Computed values

Eu3Ag2 (R-3)
functional: r2SCAN
conventional cell volume (hexagonal axes, Z = 9): 1407 Å³
volume per atom: 31.27 Å³